Computed values

PET-OMAD-S (machine-learned potential) gives Ti2HfCN2 (Imm2) a cell volume V (12 atoms) of 123.4 Å³ and a volume per atom of 10.29 Å³. r²SCAN+U predicts that UBrF2 (Cmcm) has a volume of the conventional unit cell (16 atoms) of 317.6 Å³.